Computed values

Task: estimate the PET-MAD-S 1.6 (machine-learned potential) result for Lu4Al3GaC4 in #8.
Answer: transverse speed of sound in a polycrystal 3.394 km/s and elastic Debye temperature 449.0 K

Q: What does HSE give for Ta5Mo in #123?
A: The lowest optical phonon at the zone centre (negative if imaginary) is 34.69 cm⁻¹.

Task: estimate the r²SCAN result for CsCl-type CsAu in #221.
Answer: mean on site force constant (Cs) 23 N/m and mean on site force constant (Au) 16 N/m

Q: What does r²SCAN with spin–orbit coupling give for InF2 in C2/m?
A: The valence spin splitting is 0.00 meV, the valence spin splitting coefficient α is 0.00 eV Å, the conduction spin splitting is 0.00 meV and the conduction spin splitting coefficient α is 0.00 eV Å.

Task: estimate the r²SCAN result for Zn2(TeO3)F2 in Pnma.
Answer: energy above hull 0.0 meV/atom, cohesive energy 3.76 eV/atom, density 5.76 g/cm³ and formation energy with spin-orbit coupling -1.816 eV/atom

Task: estimate the optPBE-vdW result for CdAs2 in #98 (biaxially strained by -1.5% in the (110) plane).
Answer: energy relative to the unstrained cell 3.628 meV/atom and mean in-plane stress, positive in tension -1.390 GPa

Q: What does HSE06 with spin–orbit coupling give for n-type conduction in PdB2O4 in #122?
A: The highest power factor over relaxation time (300 K) is 5.7 ×10¹⁰ W/(m K² s), the highest power factor over relaxation time (600 K) is 13 ×10¹⁰ W/(m K² s) and the highest power factor over relaxation time (900 K) is 16 ×10¹⁰ W/(m K² s).

Q: What does r²SCAN give for SrPbTi2O6 in #107?
A: The volume is 12 Å³ per atom.

Q: What does GGA-PBEsol give for La4SnGe3 in #8 (biaxially strained by -3% in the (010) plane)?
A: The lowest optical phonon at the zone centre (negative if imaginary) is 62.43 cm⁻¹.

Task: estimate the r²SCAN+rVV10 result for Na3Tb2SbTe6 in #12.
Answer: electron mass (at 2° from the normal to the ab plane) 0.74 m_e, electron mass (at 2° from a) 1.0 m_e and electron mass (along b) 1.6 m_e

Task: estimate the r²SCAN result for Mo6Co7 μ phase.
Answer: log moment slope with log volume 1.81 and hydrostatic bulk modulus 238 GPa

Task: estimate the r²SCAN result for SmPdGa in #62.
Answer: shear modulus 22.8 GPa, Young's modulus 63.4 GPa, Poisson ratio 0.39, density 8.91 g/cm³, hydrostatic bulk modulus 95.8 GPa and universal anisotropy index 1.4

Q: What does r²SCAN+rVV10 give for AgGeSiTe4 in #5?
A: The formation energy is 0.0 eV per atom.

Task: estimate the r²SCAN result for Y2HfN3 in #139.
Answer: elastic constant (C11) 384 GPa, elastic constant (C12) 117 GPa, elastic constant (C13) 88.6 GPa, elastic constant (C33) 413 GPa, elastic constant (C44) 142 GPa and elastic constant (C66) 158 GPa

Task: estimate the r²SCAN+rVV10 with HSE06 band edges result for a Na(110)/CaMg2Bi2(0001) stack (remark: this method failed a lab check: a barrier's change between two metals on one substrate).
Answer: electron barrier 0.219 eV

Q: What does r²SCAN+rVV10 give for SrSnGe2S6 in #15?
A: The field gradient Vzz (Sr) is -0.87 ×10²¹ V/m², the field gradient's asymmetry (Sr) is 0.18, the quadrupole coupling size (Sr) is 6.38 MHz, the highest NQR line (Sr) is 1.06 MHz, the field gradient Vzz (Sn) is 12.4 ×10²¹ V/m² and the field gradient's asymmetry (Sn) is 0.72.

Q: What does r²SCAN give for MnFeSi4 in #123?
A: The resistivity times mean free path along worst axis is 60.1 ×10⁻¹⁶ Ω m² and the spin polarisation of current is -15 %.

Q: What does a dielectric-dependent hybrid with spin–orbit coupling give for BiScO3/KTaO3 on KTaO3(001) (remark: this method failed a lab check: barrier for electrons)?
A: The electron barrier from the first layer into the second is -0.587 eV.

Task: estimate the r²SCAN result for SrIrPtAl5 in #44.
Answer: electrons per atom (filled shells, Ir 5d) 8.3, band centre from the Fermi level (filled shells, Ir 5d) -3.21 eV, electrons per atom (filled shells, Pt 5d) 9.1, band centre from the Fermi level (filled shells, Pt 5d) -4.38 eV, electrons per atom (filled shells, Al 3p) 2.2 and band centre from the Fermi level (filled shells, Al 3p) -3.44 eV

Q: What does r²SCAN+rVV10 give for the (110) surface of Sr2ZnBi2 in Ibam (ending in Sr over Bi)?
A: The outer atoms move out from slab middle (Sr) is -0.22 Å.

Task: estimate the HSE result for La2MoO6 in I41/acd.
Answer: electronic permittivity 3.95, refractive index 1.99, birefringence 0.014, reflectance below the gap 0.109 and electronic polarisability 16.0 Å³ per formula unit

Task: estimate the r²SCAN+U result for Ca2MnPuO6 in R-3.
Answer: sizes of spin moments (with spin-orbit coupling, Mn) 2.92 μB, sizes of spin moments (with spin-orbit coupling, Pu) 3.20 μB and net spin moment (with spin-orbit coupling) 6.83 μB per formula unit

Q: What does r²SCAN+rVV10 with HSE06 band edges give for TiO2(112) (I41/amd) on Si(110), coincidence cell 3?
A: The valence offset (film less substrate) is -3.05 eV and the conduction offset (film less substrate) is -0.572 eV.
Experiment gives the interface of Si with TiO2 (amorphous) a conduction band offset of 0.1 eV (TiO2's edge is the higher, film). Experiment gives the interface of Si with TiO2 (anatase) a valence band offset of 1 eV (Si's edge is the higher, film, amorphous interfacial layer present, temperature-dependent leakage current).

Task: estimate the HSE12 result for Ti2FeIr2CuAl2 in P-4m2.
Answer: density of states within about 0.4 eV of the Fermi level 0.248 states/eV per atom

Q: What does r²SCAN+rVV10 with HSE06 band edges give for Se-site F in YBiSe3 in #11 (reduced coordinates (0.98, 0.25, 0.66), position 2e) (remark: further charges may be stable)?
A: The zero phonon line (hole capture at charge 0) is 1.48 eV, the relaxation energy (hole capture at charge 0) is 0.68 eV, the mean phonon energy (hole capture at charge 0) is 14 meV, the lower bound on the Huang Rhys factor (hole capture at charge 0) is 50.1, the classical barrier to nonradiative capture (hole capture at charge 0) is 0.23 eV and the emission peak if radiative (hole capture at charge 0) is 0.80 eV.

Task: estimate the HSE result for Ta2NbAsP2 in #38 (remark: doubtful: it includes the strain energy of another functional's geometry).
Answer: formation energy -1.0 eV per atom

Q: What does r²SCAN+rVV10 give for R32 Ni3S2(10-11) on Fm-3m CaSe(100)?
A: The shortest distance across is 2.46 Å and the interface dipole is 1.20 eV.

Q: What does r²SCAN+U give for BiCrO4 in #70?
A: The states at the Fermi level is 0.10 per eV per atom.

Q: What does r²SCAN give for BaPTe3 in #14?
A: The computed band gap is 1.4 eV.

Q: What does r²SCAN give for Ba2ZnIn4Ga3 in #115?
A: The absorption of a small sphere in water (400 to 700 nm) is 12 μm²/μm³ and the absorption of a small sphere in water (700 to 1350 nm) is 5.3 μm²/μm³.

Task: estimate the r²SCAN result for ScMgCu2 in #123.
Answer: resistivity times mean free path along worst axis 10.3 ×10⁻¹⁶ Ω m²

Q: What does r²SCAN give for MgAgZn3 in #11?
A: The states at the Fermi level per eV per atom of its element (Ag 4d) is 0.036 and the states at the Fermi level per eV per atom of its element (Zn 3d) is 0.006.